Computed values

Task: estimate the DFT-HSE06 result for Nb2SnMg2O8 (C2/c).
Answer: calculated minimum direct band gap 3.44 eV, calculated fundamental gap including spin–orbit effects 3.39 eV and calculated lowest direct bandgap including spin-orbit interaction 3.43 eV

Q: What does r2SCAN+rVV10 give for rhombohedral RbTmS2(0001) grown on hexagonal MoTe2(0001)?
A: The work of separation (WoS) is 0.217 J/m^2, the minimum interfacial distance is 3.74 Å and the interface dipole is -2.16 eV.